rhombohedral silver tin phosphide (Ag4SnP10) in No. 160
functional: r2SCAN with spin–orbit coupling
remark: The undoped crystal's own electrons and holes change the coefficient by 10 μV/K or more up to 10²⁰ per cm³ at 300 K, up to 10²⁰ at 600 K and up to 10²⁰ at 900 K, and the second set's often at heavier doping and lower temperature too. Those values, of which some even have their sign reversed, hang on the overlap, and on giving electrons and holes the same relaxation time. r2SCAN can close a real gap. HSE06 gives these bands no gap
undoped conductivity over relaxation time (300 K): 8.4 ×10¹⁸ per Ω m s
undoped conductivity over relaxation time (600 K): 9.2 ×10¹⁸ per Ω m s
undoped conductivity over relaxation time (900 K): 11 ×10¹⁸ per Ω m s

monoclinic lanthanum silver oxide (La3AgO6) in No. 10
functional: r2SCAN with spin–orbit coupling
remark: The undoped crystal's own electrons and holes change the coefficient by 10 μV/K or more up to 10¹⁸ per cm³ at 900 K, and the second set's often at heavier doping and lower temperature too. Those values hang on the gap, and on giving electrons and holes the same relaxation time. r2SCAN usually makes a gap too narrow. HSE06 gives these bands a gap of 2.47 eV
undoped conductivity over relaxation time (best conducting, 900 K): 0.0032 ×10¹⁸ per Ω m s
undoped conductivity over relaxation time (second, 900 K): 0.0015 ×10¹⁸ per Ω m s
undoped conductivity over relaxation time (third, 900 K): 0.00042 ×10¹⁸ per Ω m s

trigonal calcium beryllium arsenide (CaBe2As2) in No. 164
functional: r2SCAN with spin–orbit coupling
remark: The undoped crystal's own electrons and holes change the coefficient by 10 μV/K or more up to 10¹⁸ per cm³ at 900 K, and the second set's often at heavier doping and lower temperature too. Those values hang on the gap, and on giving electrons and holes the same relaxation time. r2SCAN usually makes a gap too narrow. HSE06 gives these bands a gap of 1.14 eV
undoped conductivity over relaxation time (a, 600 K): 0.0026 ×10¹⁸ per Ω m s
undoped conductivity over relaxation time (a, 900 K): 0.077 ×10¹⁸ per Ω m s
undoped conductivity over relaxation time (c, 600 K): 0.00075 ×10¹⁸ per Ω m s
undoped conductivity over relaxation time (c, 900 K): 0.023 ×10¹⁸ per Ω m s

orthorhombic Ag2ZnSnTe2S2 in No. 42
functional: r2SCAN with spin–orbit coupling
remark: The undoped crystal's own electrons and holes change the coefficient by 10 μV/K or more up to 10²⁰ per cm³ at 300 K, up to 10²⁰ at 600 K and up to 10²⁰ at 900 K, and the second set's often at heavier doping and lower temperature too. Those values hang on the overlap, and on giving electrons and holes the same relaxation time. r2SCAN can close a real gap. HSE06 gives these bands a gap of 0.24 eV
undoped conductivity over relaxation time (a, 300 K): 3.6 ×10¹⁸ per Ω m s
undoped conductivity over relaxation time (a, 600 K): 8.8 ×10¹⁸ per Ω m s
undoped conductivity over relaxation time (a, 900 K): 17 ×10¹⁸ per Ω m s
undoped conductivity over relaxation time (b, 300 K): 2.4 ×10¹⁸ per Ω m s
undoped conductivity over relaxation time (b, 600 K): 5.2 ×10¹⁸ per Ω m s
undoped conductivity over relaxation time (b, 900 K): 9.4 ×10¹⁸ per Ω m s

K2P3 in Fmmm
functional: r2SCAN with spin–orbit coupling
remark: The undoped crystal's own electrons and holes change the coefficient by 10 μV/K or more up to 10¹⁸ per cm³ at 900 K, and the second set's often at heavier doping and lower temperature too. Those values hang on the gap, and on giving electrons and holes the same relaxation time. r2SCAN usually makes a gap too narrow. HSE06 gives these bands a gap of 1.28 eV
undoped conductivity over relaxation time (a, 600 K): 0.00059 ×10¹⁸ per Ω m s
undoped conductivity over relaxation time (a, 900 K): 0.023 ×10¹⁸ per Ω m s
undoped conductivity over relaxation time (b, 600 K): 0.00065 ×10¹⁸ per Ω m s
undoped conductivity over relaxation time (b, 900 K): 0.023 ×10¹⁸ per Ω m s
undoped conductivity over relaxation time (c, 600 K): 0.00081 ×10¹⁸ per Ω m s
undoped conductivity over relaxation time (c, 900 K): 0.023 ×10¹⁸ per Ω m s

rhombohedral SbSiSe3 in No. 148
functional: r2SCAN with spin–orbit coupling
remark: The undoped crystal's own electrons and holes change the coefficient by 10 μV/K or more up to 10¹⁹ per cm³ at 900 K, and the second set's often at heavier doping and lower temperature too. Those values hang on the gap, and on giving electrons and holes the same relaxation time. r2SCAN usually makes a gap too narrow. HSE06 gives these bands a gap of 0.89 eV
undoped conductivity over relaxation time (a, 600 K): 0.0058 ×10¹⁸ per Ω m s
undoped conductivity over relaxation time (a, 900 K): 0.093 ×10¹⁸ per Ω m s
undoped conductivity over relaxation time (c, 600 K): 0.0041 ×10¹⁸ per Ω m s
undoped conductivity over relaxation time (c, 900 K): 0.070 ×10¹⁸ per Ω m s

tetragonal CdIn2GeAs4 in No. 121
functional: HSE06 with spin–orbit coupling
undoped conductivity over relaxation time (300 K): 0.00015 ×10¹⁸ per Ω m s
undoped conductivity over relaxation time (600 K): 0.034 ×10¹⁸ per Ω m s
undoped conductivity over relaxation time (900 K): 0.26 ×10¹⁸ per Ω m s

orthorhombic strontium gold nitride (Sr2AuN) in No. 63
functional: r2SCAN with spin–orbit coupling
remark: The undoped crystal's own electrons and holes change the coefficient by 10 μV/K or more up to 10²⁰ per cm³ at 300 K, up to 10²⁰ at 600 K and up to 10²¹ at 900 K, and the second set's often at heavier doping and lower temperature too. Those values, of which some even have their sign reversed, hang on the gap, and on giving electrons and holes the same relaxation time. r2SCAN can close a real gap
undoped conductivity over relaxation time (a, 300 K): 8.6 ×10¹⁸ per Ω m s
undoped conductivity over relaxation time (a, 600 K): 25 ×10¹⁸ per Ω m s
undoped conductivity over relaxation time (a, 900 K): 40 ×10¹⁸ per Ω m s
undoped conductivity over relaxation time (b, 300 K): 0.91 ×10¹⁸ per Ω m s
undoped conductivity over relaxation time (b, 600 K): 1.8 ×10¹⁸ per Ω m s
undoped conductivity over relaxation time (b, 900 K): 2.4 ×10¹⁸ per Ω m s

LaCuZnP2 in P3m1
functional: HSE06 with spin–orbit coupling
undoped conductivity over relaxation time (a, 300 K): 0.00023 ×10¹⁸ per Ω m s
undoped conductivity over relaxation time (a, 600 K): 0.069 ×10¹⁸ per Ω m s
undoped conductivity over relaxation time (a, 900 K): 0.62 ×10¹⁸ per Ω m s
undoped conductivity over relaxation time (c, 300 K): 0.00022 ×10¹⁸ per Ω m s
undoped conductivity over relaxation time (c, 600 K): 0.070 ×10¹⁸ per Ω m s
undoped conductivity over relaxation time (c, 900 K): 0.62 ×10¹⁸ per Ω m s

orthorhombic Mg6Ge2Si in No. 71
functional: HSE06 with spin–orbit coupling
undoped conductivity over relaxation time (300 K): 0.00029 ×10¹⁸ per Ω m s
undoped conductivity over relaxation time (600 K): 0.087 ×10¹⁸ per Ω m s
undoped conductivity over relaxation time (900 K): 0.78 ×10¹⁸ per Ω m s

tetragonal GeSi3 in No. 115
functional: HSE06 with spin–orbit coupling
undoped conductivity over relaxation time (600 K): 0.00081 ×10¹⁸ per Ω m s
undoped conductivity over relaxation time (900 K): 0.032 ×10¹⁸ per Ω m s

orthorhombic magnesium tantalum nitride (MgTa2N4) in No. 63
functional: HSE06 with spin–orbit coupling
undoped conductivity over relaxation time (a, 600 K): 2.1e-05 ×10¹⁸ per Ω m s
undoped conductivity over relaxation time (a, 900 K): 0.0026 ×10¹⁸ per Ω m s
undoped conductivity over relaxation time (b, 600 K): 9.8e-06 ×10¹⁸ per Ω m s
undoped conductivity over relaxation time (b, 900 K): 0.0014 ×10¹⁸ per Ω m s
undoped conductivity over relaxation time (c, 600 K): 8.5e-06 ×10¹⁸ per Ω m s
undoped conductivity over relaxation time (c, 900 K): 0.00097 ×10¹⁸ per Ω m s